Computed values

| Formula | Space group | Method | Result |
|---|---|---|---|
| TiAlTa<sub>2</sub>O<sub>8</sub> | I-4, no. 82 | DFT (PBEsol) | unit cell volume 236.5 Å³; number of formula units Z 2 |
| ordered Zr<sub>0.25</sub>Ti<sub>0.75</sub>S<sub>2</sub> | C2/m, no. 12 | rVV10 | volume of the unit cell (24 atoms) 506.4 Å³ |
| Cd<sub>3</sub>Ag | Cmmm, no. 65 | DFT-LDA | conventional cell volume (8 atoms) 148.3 Å³ |
| Na<sub>2</sub>GeBrCl<sub>3</sub> | Amm2, no. 38 | DFT (PBEsol) | unit-cell volume (Z = 2) 360.7 Å³ |
| PbTaBrF<sub>6</sub> | Cm, no. 8 | r2SCAN meta-GGA | unit cell volume 340.9 Å³; number of formula units Z 2; volume per atom 18.94 Å³ |
| Ba<sub>3</sub>As<sub>2</sub> (tribarium diarsenide) | P-3m1, no. 164 | PET-OMAD-S (machine-learned potential) | cell volume V 183.0 Å³; number of atoms in the cell 5; volume per atom 36.60 Å³ |
| Eu2AlSbO7 | Imma | r2SCAN meta-GGA | cell volume V (Z = 4) 532.0 Å³ |
| MgLiCuSnSe4 | I-4 | HSE06 hybrid DFT | unit cell volume (Z = 2) 398.3 Å³ |
| Al<sub>3</sub>InP<sub>4</sub> | P-43m, no. 215 | GFN1-xTB (tight binding) | volume of the conventional unit cell 181.2 Å³; number of formula units Z 1 |
| Sc<sub>3</sub>IrPt<sub>2</sub> | C2/m, no. 12 | HISS | volume of the unit cell 207.0 Å³; number of atoms in the cell 12 |
| Ti<sub>2</sub>ZnIn | P4/mmm, no. 123 | DFT (PBEsol) | volume of the unit cell (4 atoms) 66.52 Å³ |
| In<sub>2</sub>Ga<sub>5</sub>P<sub>4</sub>As<sub>3</sub> | Cm, no. 8 | HSEsol | unit cell volume (28 atoms) 623.5 Å³ |
| BaMnF4 | Cmc21 | DFT (PBE) | volume of the conventional unit cell 396.7 Å³; number of atoms in the cell 24 |
| CuGaClBr<sub>3</sub> | P1, no. 1 | PET-OMAD-S (machine-learned potential) | unit-cell volume (6 atoms) 168.1 Å³ |
| wurtzite aluminium arsenide | - | GFN1-xTB (tight binding) | unit cell volume (Z = 2) 86.74 Å³; volume per atom 21.69 Å³ |
| Sc<sub>5</sub>Te<sub>4</sub> | I4/m, no. 87 | r2SCAN+rVV10 | unit-cell volume (Z = 2) 480.4 Å³ |
| SiO<sub>2</sub> (silicon(IV) oxide) | I-43m, no. 217 | DFT (PBE) | volume of the conventional unit cell 695.2 Å³; number of formula units Z 12 |
| C<sub>17</sub>H<sub>10</sub>N<sub>5</sub>O<sub>8</sub>Se<sub>4</sub> | P-1, no. 2 | r2SCAN+D3(BJ) | volume of the unit cell (88 atoms) 1053 Å³ |
| CsBrCl<sub>2</sub> (cesium bromodichloride) | R-3m, no. 166 | PBEsol+D3 | unit cell volume (hexagonal axes, Z = 3) 376.0 Å³; volume per atom 31.33 Å³ |
| ZnB₁₂O₂₄H₁₀ | No. 14 | r2SCAN+D3 | cell volume V (Z = 2) 821.6 Å³; volume per atom 8.740 Å³ |
| LaPuCd<sub>2</sub>Sb<sub>2</sub>O<sub>2</sub> | P4mm, no. 99 | r2SCAN meta-GGA | cell volume (8 atoms) 181.6 Å³ |
| α-spodumene (LiAlSi<sub>2</sub>O<sub>6</sub>) | - | SevenNet-0 (machine-learned potential) | conventional cell volume (Z = 4) 402.3 Å³ |
| Cd3PbSe4 | Pm-3m | PET-OMat-S (machine-learned potential) | cell volume V 202.9 Å³; number of formula units Z 1 |
| BaPd3Sn | Imma | r2SCAN meta-GGA | cell volume V 481.0 Å³; number of atoms in the cell 20 |